Simulation summary

Compound	Symmetry	Method	Unit cell volume (Z = 4) [Å³]
MgPdPtCu	F-43m	DFT (r2SCAN)	227.8